{"compound": "In₆Pt₅Y₇Ge₃", "space_group": "P-6", "method": "r2SCAN", "electric field gradient Vzz at Ge [×10²¹ V/m²]": 9.10, "modulus of the germanium nuclear quadrupole coupling e²Qq/h [MHz]": 43.1, "highest Ge NQR frequency [MHz]": 7.15}